Computed values

Calculations on TiTaNb2W4 (space group C2/m) with r²SCAN yield an electron-phonon coupling parameter of 0.619 and an electronic MFP λe (T = 300 K) of 4.984 nm.
Calculations on C15 MgZn2 (space group Fd-3m) with PBEsol yield an electron-phonon coupling parameter of 0.229 and an electronic MFP λe (T = 300 K) of 24.05 nm.